Simulation summary

formula	space group	theory	result
Ba5Ni2	C2/c	r²SCAN	distance to the convex hull 121 meV per atom; cohesive energy per atom 2.67 eV/atom; density of states at the Fermi energy 0.78 per eV per atom; bare electronic specific heat coefficient γ 12.88 mJ/(mol K²); ρ 4.64 g/cm3
WRh5Pt2	I4/mmm	r²SCAN	distance to the convex hull 0.0 meV per atom; cohesive energy per atom 6.03 eV/atom; density of states at the Fermi energy 0.63 per eV per atom; bare electronic specific heat coefficient γ 11.92 mJ/(mol K²); ρ 15.79 g/cm3; formation energy with SOC -0.206 eV/atom
AgBi2Ca	P4/nmm, #129	r2SCAN+rVV10	distance to the convex hull 43 meV per atom; cohesive energy per atom 3.06 eV/atom; density of states at the Fermi energy 0.44 per eV per atom; bare electronic specific heat coefficient γ 4.16 mJ/(mol K²); ρ 8.80 g/cm3; formation energy with SOC -0.456 eV/atom
Ni3RhSi2	Pmc21, #26	r²SCAN	distance to the convex hull 0.0 meV per atom; cohesive energy per atom 5.42 eV/atom; density of states at the Fermi energy 0.29 per eV per atom; bare electronic specific heat coefficient γ 4.08 mJ/(mol K²); ρ 8.09 g/cm3
MgCoRuSi	F-43m	r²SCAN	distance to the convex hull 92 meV per atom; cohesive energy per atom 4.65 eV/atom; density of states at the Fermi energy 0.30 per eV per atom; bare electronic specific heat coefficient γ 2.80 mJ/(mol K²); ρ 7.15 g/cm3
NbPd4Ti5	P4/mmm, #123	r²SCAN	distance to the convex hull 56 meV per atom; cohesive energy per atom 5.04 eV/atom; density of states at the Fermi energy 0.92 per eV per atom; bare electronic specific heat coefficient γ 21.8 mJ/(mol K²); ρ 7.84 g/cm3
Sb7SiZr4	Pm, #6	r²SCAN	distance to the convex hull 13 meV per atom; cohesive energy per atom 4.40 eV/atom; density of states at the Fermi energy 0.25 per eV per atom; bare electronic specific heat coefficient γ 7.0 mJ/(mol K²); ρ 7.40 g/cm3; formation energy with SOC -0.628 eV/atom
Ni6Pt5Cu	Immm	r²SCAN	distance to the convex hull 27 meV per atom; cohesive energy per atom 5.12 eV/atom; density of states at the Fermi energy 1.13 per eV per atom; bare electronic specific heat coefficient γ 32.0 mJ/(mol K²); ρ 15.04 g/cm3; formation energy with SOC -0.094 eV/atom
Hf6RhIr5	C2/m	r²SCAN	distance to the convex hull 3 meV per atom; cohesive energy per atom 7.64 eV/atom; density of states at the Fermi energy 0.36 per eV per atom; bare electronic specific heat coefficient γ 10.1 mJ/(mol K²); ρ 16.59 g/cm3; formation energy with SOC -1.041 eV/atom
Sc6IrAg5	Immm	r²SCAN	distance to the convex hull 6 meV per atom; cohesive energy per atom 4.22 eV/atom; density of states at the Fermi energy 0.69 per eV per atom; bare electronic specific heat coefficient γ 19.6 mJ/(mol K²); ρ 7.18 g/cm3; formation energy with SOC -0.424 eV/atom
Er3Ga8Rh3	Immm, #71	r²SCAN	distance to the convex hull 39 meV per atom; density of states at the Fermi energy 0.51 per eV per atom; bare electronic specific heat coefficient γ 16.7 mJ/(mol K²); ρ 9.27 g/cm3
MnZn3	P63/mmc, #194	r²SCAN	distance to the convex hull 0.0 meV per atom; cohesive energy per atom 2.01 eV/atom; density of states at the Fermi energy 0.39 per eV per atom; bare electronic specific heat coefficient γ 3.68 mJ/(mol K²); ρ 7.46 g/cm3
As6Ca3Hf2Y	C2/m, #12	r²SCAN	distance to the convex hull 27 meV per atom; cohesive energy per atom 4.76 eV/atom; density of states at the Fermi energy 0.22 per eV per atom; bare electronic specific heat coefficient γ 6.2 mJ/(mol K²); ρ 5.93 g/cm3; formation energy with SOC -1.397 eV/atom
Y2VZnN	P4/mmm	r²SCAN	distance to the convex hull 60 meV per atom; cohesive energy per atom 4.71 eV/atom; density of states at the Fermi energy 0.29 per eV per atom; bare electronic specific heat coefficient γ 3.40 mJ/(mol K²); ρ 5.48 g/cm3
As2Ba6NSe	P21/c, #14	r2SCAN+rVV10	distance to the convex hull 73 meV per atom; cohesive energy per atom 3.98 eV/atom; density of states at the Fermi energy 0.26 per eV per atom; bare electronic specific heat coefficient γ 6.1 mJ/(mol K²); ρ 5.05 g/cm3
CoGa2Y5	Pbam, #55	r²SCAN	distance to the convex hull 49 meV per atom; cohesive energy per atom 4.27 eV/atom; density of states at the Fermi energy 0.50 per eV per atom; bare electronic specific heat coefficient γ 9.52 mJ/(mol K²); ρ 5.42 g/cm3
Ag2MgPd2	C2/m, #12	r²SCAN	distance to the convex hull 55 meV per atom; cohesive energy per atom 3.43 eV/atom; density of states at the Fermi energy 0.32 per eV per atom; bare electronic specific heat coefficient γ 3.70 mJ/(mol K²); ρ 9.30 g/cm3
HfSiZn	Pnma, #62	r²SCAN	distance to the convex hull 67 meV per atom; cohesive energy per atom 4.67 eV/atom; density of states at the Fermi energy 0.15 per eV per atom; bare electronic specific heat coefficient γ 1.05 mJ/(mol K²); ρ 9.50 g/cm3; formation energy with SOC -0.506 eV/atom
LaMn3O9Sr2	C2/c, #15	r2SCAN+U	distance to the convex hull 3 meV per atom; density of states at the Fermi energy 0.009 per eV per atom; bare electronic specific heat coefficient γ 0.3 mJ/(mol K²); ρ 6.07 g/cm3
Al7Cr2Zn2	C2/m, #12	r²SCAN	distance to the convex hull 66 meV per atom; cohesive energy per atom 3.27 eV/atom; density of states at the Fermi energy 0.36 per eV per atom; bare electronic specific heat coefficient γ 9.5 mJ/(mol K²); ρ 4.27 g/cm3
BIr2Mg2Sr	P4/mmm, #123	r²SCAN	distance to the convex hull 85 meV per atom; cohesive energy per atom 4.70 eV/atom; density of states at the Fermi energy 0.47 per eV per atom; bare electronic specific heat coefficient γ 6.66 mJ/(mol K²); ρ 7.89 g/cm3; formation energy with SOC -0.400 eV/atom
Al8Au4LaSi	P4mm, #99	r²SCAN	distance to the convex hull 12 meV per atom; cohesive energy per atom 4.23 eV/atom; density of states at the Fermi energy 0.27 per eV per atom; bare electronic specific heat coefficient γ 8.8 mJ/(mol K²); ρ 7.41 g/cm3; formation energy with SOC -0.618 eV/atom
Ir4Sn6Sr	I-42m, #121	r²SCAN	distance to the convex hull 0.0 meV per atom; cohesive energy per atom 4.98 eV/atom; density of states at the Fermi energy 0.19 per eV per atom; bare electronic specific heat coefficient γ 5.1 mJ/(mol K²); ρ 10.84 g/cm3; formation energy with SOC -0.431 eV/atom
AuPd4Zn3	P4/mmm, #123	r²SCAN	distance to the convex hull 5 meV per atom; cohesive energy per atom 3.53 eV/atom; density of states at the Fermi energy 0.25 per eV per atom; bare electronic specific heat coefficient γ 4.64 mJ/(mol K²); ρ 11.67 g/cm3; formation energy with SOC -0.499 eV/atom
La2GaAl	P21/m	r²SCAN	distance to the convex hull 22 meV per atom; cohesive energy per atom 4.13 eV/atom; density of states at the Fermi energy 0.68 per eV per atom; bare electronic specific heat coefficient γ 6.36 mJ/(mol K²); ρ 5.39 g/cm3
HfIn2Sc5	Pbam, #55	r²SCAN	distance to the convex hull 63 meV per atom; cohesive energy per atom 4.22 eV/atom; density of states at the Fermi energy 0.69 per eV per atom; bare electronic specific heat coefficient γ 12.96 mJ/(mol K²); ρ 5.74 g/cm3; formation energy with SOC -0.309 eV/atom
AgSe8Ti4	F-43m, #216	r²SCAN	distance to the convex hull 47 meV per atom; cohesive energy per atom 4.37 eV/atom; density of states at the Fermi energy 0.22 per eV per atom; bare electronic specific heat coefficient γ 6.8 mJ/(mol K²); ρ 5.14 g/cm3
CaMn2O6Pu	Cm, #8	r2SCAN+U	distance to the convex hull 97 meV per atom; density of states at the Fermi energy 0.42 per eV per atom; bare electronic specific heat coefficient γ 9.9 mJ/(mol K²); ρ 7.25 g/cm3; N(E_F) with SOC 0.45 per eV per atom
Ag2CrTe6V2	C2/m, #12	r2SCAN+rVV10	distance to the convex hull 105 meV per atom; cohesive energy per atom 3.49 eV/atom; density of states at the Fermi energy 0.31 per eV per atom; bare electronic specific heat coefficient γ 8.0 mJ/(mol K²); ρ 6.50 g/cm3; formation energy with SOC -0.306 eV/atom
IrO6ScSr	P312, #149	r²SCAN	distance to the convex hull 92 meV per atom; cohesive energy per atom 5.41 eV/atom; density of states at the Fermi energy 0.52 per eV per atom; bare electronic specific heat coefficient γ 10.89 mJ/(mol K²); ρ 5.44 g/cm3; formation energy with SOC -2.090 eV/atom
Cu2O4Sb2Se2Y	I4/mmm, #139	r2SCAN+rVV10	distance to the convex hull 10 meV per atom; cohesive energy per atom 4.75 eV/atom; density of states at the Fermi energy 0.18 per eV per atom; bare electronic specific heat coefficient γ 4.7 mJ/(mol K²); ρ 6.54 g/cm3; formation energy with SOC -1.558 eV/atom
CPu3Sb	Pm-3m, #221	r²SCAN	distance to the convex hull 0.0 meV per atom; cohesive energy per atom 4.62 eV/atom; density of states at the Fermi energy 1.94 per eV per atom; bare electronic specific heat coefficient γ 22.85 mJ/(mol K²); ρ 12.05 g/cm3; formation energy with SOC -0.630 eV/atom